Task: estimate the r²SCANh result for Cr₃C₂ (space group Pnma, no. 62).
Answer: μ_spin(Cr) 2.22 μ_B and μ_spin(C) 0.17 μ_B

Task: estimate the r2SCAN meta-GGA result for Zn₂TiY (space group P4/mmm, no. 123).
Answer: magnetic transition temperature (MFA) 144 K, width of the magnon spectrum 140 meV and max. magnon speed 45 km/s

Q: What does r2SCAN meta-GGA give for the (11-20) surface of YNbN2 (space group P63/mmc) (4.7 Å film)?
A: The computed energy band gap is 0.00 eV.

Task: estimate the SevenNet-0 (machine-learned potential) result for ZrC (space group P6/mmm, no. 191).
Answer: formation enthalpy -0.02 eV/atom
Experiment gives ZrC (Fm-3m) a formation enthalpy of -44.1 kcal/mol (298 K).